Computed values

Se2S (space group C2, monoclinic), at a temperature of 600 K by r2SCAN+rVV10 -> phonon frequency at 50% of cumulative κ_lat (grain size 100 nm) 45 cm-1, phonon frequency at 90% of cumulative κ_lat (grain size 100 nm) 100 cm-1
FrBi(CO3)2 (space group C2/c, monoclinic) by DFT-r2SCAN -> energy above the hull (EAH) 0.0 meV per atom, calculated density 5.65 g cm⁻³, formation energy E_f calculated with spin–orbit coupling (SOC) -1.521 eV atom⁻¹
Hf2(CN2)N2 (space group P-3m1) by DFT-r2SCAN -> EFG tensor eigenvalue Vzz for Hf 23.1 ×10²¹ V/m², ηQ(Hf) 0.00, magnitude of the Hf quadrupole coupling constant 1880 MHz, highest NQR transition frequency for Hf 403 MHz, EFG tensor eigenvalue Vzz for C -4.16 ×10²¹ V/m², ηQ(C) 0.00
NaYVO4F (space group C2/m, monoclinic) by DFT-r2SCAN -> V/N 13.2 A^3/atom
Si (111)–CoSi2 interface, with interfacial Ca by r2SCAN with HSE06 band edges (remark: this method failed its lab check) -> barrier height ΦBn 0.55 eV, barrier height ΦBp 0.57 eV
C8H10F3N3O4 (space group P1, triclinic) by r2SCAN+rVV10 -> 2p orbital population per N atom (occupied states) 3.7, mean energy of the filled nitrogen 2p states measured from the valence band edge -6.60 eV, 2p orbital population per F atom (occupied states) 5.1, mean energy of the filled fluorine 2p states measured from the valence band edge -5.98 eV
melt-quenched amorphous silicon-boron-nitrogen-hydrogen (16 at.% Si, 18 at.% B, 36 at.% N and 30 at.% H, 2.708 g/cc) by DFT-r2SCAN (remark: a learned potential made the glass) -> static dielectric constant ε0 9.29
BaAu2As2 (space group C2/m) by DFT-r2SCAN -> density of electronic states at εF 0.17 per eV per atom
Hf2ZrPdCu2Al3 (space group Amm2, orthorhombic) by DFT-r2SCAN -> Fermi-level DOS including spin-orbit effects 0.39 per eV per atom
TlMgTiCl6 (thallium magnesium titanium chloride) (space group Cc, monoclinic) by r2SCAN+U+rVV10 -> average Tl Bader charge 0.80 e, average Mg Bader charge 1.74 e, average Ti Bader charge 1.93 e, average Cl Bader charge -0.75 e
Ba2AgO3 (barium silver oxide) (space group Immm, orthorhombic) by DFT-r2SCAN -> second-order elastic constant C11 115 GPa, second-order elastic constant C12 43.2 GPa, second-order elastic constant C13 52.7 GPa, second-order elastic constant C22 174 GPa, second-order elastic constant C23 70.7 GPa, second-order elastic constant C33 176 GPa
ordered InCl0.4Br0.6 (space group C2/m, monoclinic) by BEEF-vdW -> computed band gap Eg 1.84 eV
Cd2Hg2S3Se (space group Pm, monoclinic), substitutional phosphorus impurity at the sulfur site (site 1 of 3), 1/12 substitution by DFT-r2SCAN -> computed largest Eg near the Fermi energy 0.408 eV, computed E_LUMO − E_HOMO 0.000 eV
Al(SeO4)F (space group C2/c) by DFT-r2SCAN -> conduction-band Fröhlich electron–phonon coupling constant 2.22, electron polaron binding energy Ep 176 meV, m*_pol (electron) 0.90 mₑ, αh 5.01, hole-polaron binding energy Eb 414 meV, average LO phonon energy 77 meV
C3H7KN8O4 (space group P-1, triclinic) by r2SCAN+rVV10 -> average K Bader charge 0.88 e, average C Bader charge 1.38 e, average O Bader charge -1.11 e, average N Bader charge -0.56 e, average H Bader charge 0.56 e
Ga2Al2As3Bi (space group Fmm2) by PET-MAD-S 1.6 (machine-learned potential) -> Hill-averaged shear modulus GH 36.00 GPa, Hill Young's modulus EH 90.00 GPa, Poisson's ratio (Voigt–Reuss–Hill average) 0.250, aggregate compressional wave velocity VP 4.548 km/s, S-wave velocity of the polycrystalline material 2.625 km/s, θD from elastic constants 297.1 K
Ti3Pd4Sn2 (space group P-3m1) by DFT-r2SCAN -> unscreened Drude plasma frequency ħω_p 2.52 eV, lowest bare plasma energy over all polarisations 1.87 eV, lowest-energy plasmon 13.64 eV, opaque-surface solar absorptance α_sol 47 %, light transmittance τv of a 10 nm layer 25 %, width of the hyperbolic frequency range 0.00 eV
intermetallic NbV2In (space group P4/mmm, tetragonal) by DFT-r2SCAN -> bulk modulus K 113 GPa
CaMn2O(PO4)2 (space group Pnma, orthorhombic) by r2SCAN+U -> mh* (∥ b) 0.72 mₑ
Ni5SnSe2 (space group I4/mmm), sheet, 1 layer by rVV10 -> energy of cleavage 0.56 J/m2
ordered Mg0.2Cd0.8Te (space group I-4m2, tetragonal), -3% biaxial (001) strain at constant perpendicular cell length by DFT-PBEsol -> lowest zone-centre optic mode frequency (negative when imaginary) 24.62 cm-1
m-zirconium oxide, substitutional silicon impurity at the zirconium site adjacent to a vacancy on the zirconium sublattice by DFT-HSE06 (remark: the host may rearrange around Si_Zr–v_Zr(0); shallow levels aren't counted) -> upper limit of the stable charge-state range 0 e
MnGa2Se4 (manganese selenogallate) (space group P-42m, tetragonal) by r2SCAN+rVV10 shifted to the HSE06 gap -> n(0) 2.55, electronic part of the relative permittivity (εel) 6.49, RI at 589 nm 2.77, optical birefringence (λ → ∞) 0.047, birefringence at a wavelength of 589 nm 0.064, E_onset (direct absorption, α = 1/μm) 2.01 eV
L12 LuAl3(110), a half-occupied layer of Al termination above LuAl by DFT-r2SCAN -> half the trace of the surface stress tensor (tensile positive) 0.4 N/m
CdCoO2 (cadmium cobalt oxide) (space group P4/mmm, tetragonal) by DFT-r2SCAN -> V/N 11.6 A^3/atom
Tb3Co2Zn3 (space group Cmcm) by DFT-r2SCAN (remark: 4f moments left out) -> magnetic moment per atom 0.00 μB per atom
intermetallic Er4YAl15 (space group R-3m, rhombohedral) by DFT-r2SCAN -> electron–phonon mass-enhancement parameter λ 0.27, proportion of the total e-ph coupling strength λ carried by the three lowest-lying branches 10 %, superconducting critical temperature Tc in the absence of 4f moments 0.00 K, anisotropic superconducting Tc neglecting 4f magnetic moments 0.00 K, Sommerfeld constant γ including the electron-phonon factor (1 + λ) 16 mJ/(K² mol of formula units), total DOS at the Fermi level (both spins) 0.26 per eV per atom
Ag2WS4 (space group P-42m) by r2SCAN+rVV10 and r2SCAN -> average LO phonon energy 40 meV
Ni on amorphous ZrO2 by r2SCAN with HSE06 band edges (remark: a learned potential made the glass; doubtful) -> barrier height ΦBp 3.61 eV [expt.: Ni on ZrO2 (cubic): Schottky barrier for holes = 3.76 eV (single crystal, (001) face, yttria-stabilised, about 0.5 monolayer Al at interface, XPS)]
CuAu-I ordered InGaAs2 (space group P-4m2) by r2SCAN+rVV10 -> bulk modulus K 66 GPa
Mg2Ta9Be36C28 (magnesium tantalum beryllium carbide) (space group P4/mmm, tetragonal) by DFT-r2SCAN -> calculated density 6.42 g cm⁻³, energy above the lowest-energy combination of other phases 29 meV per atom, E_coh per atom 6.01 eV atom⁻¹, D(EF) 0.07 per eV per atom
Fd-3m MgIn2S4(100) on P-31m BaSb2O6(10-11), fit 2 by r2SCAN+rVV10 -> interfacial work of separation 0.783 J/m2, minimum distance across the interface d_min 1.88 Å, dipole potential step across the interface 1.44 eV